Simulation summary

Within r²SCAN, Zr3Pt2LiZn3 (P-62m) is found to have a unit cell volume (9 atoms) of 155.0 Å³.